First-principles data

r2SCAN+rVV10 gives magnesium tungstate (MgWO4) [#12] a unit-cell volume of 637.9 Å³ and a number of formula units Z of 8.